FeCoF2Cl2 (Cmmm) | DFT-PBE (remark: another spin order may be lower) | net magnetic moment 1.35 μB/formula unit